rSCAN predicts that Mo3VS8 (space group P-6m2) has a total spin moment of 0.97 μB/formula unit.
r2SCAN predicts that Cu2GaBS4 (space group Pmn21) has a magnetic moment of 0.00 μB per formula unit.
PBEsol predicts that iron palladium (space group Pm-3m) (remark: not the ground state) has a total spin moment of 3.38 μB per formula unit.
r2SCAN predicts that NiPd8Cu2 (space group C2/m) has a magnetic moment of 2.98 μB/formula unit.
r2SCAN+D3 predicts that SbF3 (space group P63) has a total spin moment per formula unit of 0.00 μB.
r2SCAN+U predicts that Ba2LaCu3O6 (space group P4/mmm) has a magnetic moment of 0.00 μB/formula unit.
r2SCAN predicts that Y2Fe17C3 (space group R-3m) has a total magnetic moment of 39.35 μB/formula unit.
HSE06 predicts that Ga2SbP (space group P-4m2) has a magnetic moment of 0.00 μB per formula unit.
r2SCAN gives Mn3Fe (space group Pmmm) a total magnetic moment per formula unit of 5.6 μB.
MVS predicts that Co4SiGe (space group Pmn21) has a magnetic moment of 3.53 μB/formula unit.
r2SCAN+rVV10 predicts that KLiTcBr6 (space group P-31c) has a total magnetic moment of 0.00 μB per formula unit.
r2SCAN+rVV10 gives BaSnTe2 (space group R-3m) a net magnetic moment of 0.00 μB per formula unit.
r2SCAN gives Ti10Hg7N6 (space group P-6m2) a total spin moment of 0.00 μB per formula unit.
r2SCAN gives CsAuHg (space group I-42m) a total spin moment of 0.00 μB per formula unit.
r2SCAN predicts that ScZr2TlC2S2 (space group R-3m) has a magnetic moment per formula unit of 0.00 μB.
r2SCAN gives Ag2ThF6 (space group P-62m) a magnetic moment of 0.00 μB/formula unit.
r2SCAN predicts that TiMnIrPd (space group P42/mmc) (remark: another spin order may be lower) has a net moment per formula unit of 3.82 μB.
r2SCAN+U gives LaBi3Fe4O12 (space group R3c) a magnetic moment of 0.00 μB per formula unit.
r2SCAN gives Nb2MoCr (space group P4/mmm) a magnetic moment per formula unit of 0.00 μB.
r2SCAN predicts that Co2PdNi4 (space group I4mm) (remark: another spin order may be lower) has a total spin moment of 6.93 μB/formula unit.
r2SCAN gives ZrCrSi2 (space group Pbam) a total spin moment per formula unit of 0.00 μB.
r2SCAN predicts that PrRuSi2 (space group P21/m) (remark: 4f moments left out) has a magnetic moment of 0.00 μB per formula unit.
r2SCAN gives FeAl12 (space group Im-3) a magnetic moment per formula unit of 0.00 μB.
PBE gives iron diantimonide (space group Pnnm) (remark: other calculations of this phase find no net moment) a total spin moment of 0.93 μB/formula unit.